Simulation summary

CoGaNbO6 [P42nm] by r2SCAN+U => unit-cell volume (Z = 2) 182.2 Å³
BaIrNiO6Sr [F-43m] by PBEsol => unit cell volume (Z = 4) 489.5 Å³
γ-CuTi [P4/nmm] by PBEsol => unit cell volume 55.30 Å³, number of atoms in the cell 4
As3In5P2 [R3m] by GFN1-xTB (tight binding) => unit cell volume (hexagonal axes) 822.1 Å³, number of formula units Z 3
GaLa2Te [Cmcm] by PBEsol => unit-cell volume 482.3 Å³, number of atoms in the cell 16, volume per atom 30.14 Å³
rutile niobium dioxide by PBE => volume of the conventional unit cell (6 atoms) 71.72 Å³
C2N2Nb3V [P4/mmm] by r2SCAN+SOC => unit cell volume 84.04 Å³, number of formula units Z 1, volume per atom 10.51 Å³
CoCuNi14 [Amm2] by r2SCAN => cell volume 339.5 Å³, number of atoms in the cell 32, volume per atom 10.61 Å³
AsCuF5 [C2/c] by r2SCAN+U+rVV10 => volume of the unit cell 361.8 Å³, number of formula units Z 4, volume per atom 12.92 Å³
SbSrTi [I4/mmm] by r2SCAN+SOC => conventional cell volume 332.2 Å³, number of atoms in the cell 12, volume per atom 27.68 Å³
BaHfO5Si [C2/c] by LDA => volume of the conventional unit cell (32 atoms) 436.9 Å³, volume per atom 13.65 Å³
ScZr4 [I4/m] by PET-OMat-S (machine-learned potential) => cell volume V 232.2 Å³, number of atoms in the cell 10, volume per atom 23.22 Å³
CdBe3Se4 [Pna21] by r2SCAN+rVV10 => cell volume V (Z = 4) 618.6 Å³
AgPt3Au4Al8 [P1] by HSE06 => unit-cell volume (Z = 1) 265.1 Å³, volume per atom 16.57 Å³
Fe2NaNi [Cmcm] by r2SCAN => cell volume (16 atoms) 263.4 Å³
ordered Sc0.75Ga0.25N [C2/c] by PBEsol => unit-cell volume (32 atoms) 344.3 Å³